Simulation summary

When rock-salt magnesium selenide in Fm-3m, No. 225 is calculated with DFT-PBEsol, the unit cell volume is 161.7 Å³, the number of formula units Z is 4 and the volume per atom is 20.21 Å³.
We ran PET-MAD-S 1.6 (machine-learned potential) on BaScAuS3 (barium scandium gold sulfide) in Cmcm, No. 63 and found that its volume of the conventional unit cell (24 atoms) is 545.7 Å³.